Computed values

With r²SCAN+rVV10, we obtain for monoclinic Sr$_{3}$AsN (space group P2$_{1}$/m) an electron band mass of 0.27 m_e. With r²SCAN, we obtain for P on Ge's site next to a vacancy of Ge in zinc-blende SiGe (space group F-43m) (an ordered alloy) (remark: P_Ge–v_Ge(+1) can rearrange into a lower defect; P_Ge–v_Ge can rearrange into a lower defect; v_Ge(0) can rearrange into a lower defect) a pairing energy (> 0 is attractive) for P$_{Ge}^{•}$ + V$_{Ge}^{×}$ → (P$_{Ge}$–V$_{Ge}$)$^{•}$ of 0.17 eV. With r²SCAN+U, we obtain for monoclinic BaBe$_{2}$MnF$_{8}$ (space group C2/m) a Curie-Weiss temperature θ$_{CW}$ of -0.083 K. In the lab, Rh3S4 (C2/m) shows a formation enthalpy of -357.7 kJ/mol, or -0.5296 eV/atom (298 K). With r²SCAN, we obtain for kingstonite (Rh3S4) (space group C2/m) a formation energy from the elements of -0.62 eV/atom. With r²SCAN with HSE06 band edges, we obtain for a La substitutional on Sr (La$_{Sr}$) in tetragonal ordered Sr$_{0.8}$Ca$_{0.2}$O (space group I4/m) (remark: further charges may be stable) a charge-state transition level (0/1+) referenced to the VBM of 4.87 eV and a charge-state transition level (0/1+) under the CBM of 0.02 eV. With r²SCAN, we obtain for CuSb2S4 (space group Fd-3m) (remark: metallic, and in good metals electrons carry most of the heat) a bulk modulus divided by modulus of rigidity of 2.75, a longitudinal acoustic velocity of 4.80 km s⁻¹, a transverse elastic wave velocity v$_{t}$ of 2.38 km s⁻¹, a Debye velocity of 2.67 km s⁻¹, a Debye temperature of 282 K and a minimum lattice contribution to the thermal conductivity of 0.67 W/(m K). Calculations on monoclinic Li$_{4}$Cr$_{3}$Nb$_{2}$V$_{3}$O$_{16}$ (space group Cm) with r²SCAN+U yield a volume per atom of 10.2 A^3/atom. Calculations on rhombohedral CaMgAsCl (space group R$\bar{3}$m) (at 3 GPa) with HSE06+D3 yield a theoretical minimum direct energy gap of 3.400 eV.